{"compound": "Ti3Te", "space_group": "P63/mmc", "method": "PBEsol+DMFT", "γ [mJ/(mol K²)]": 15.984}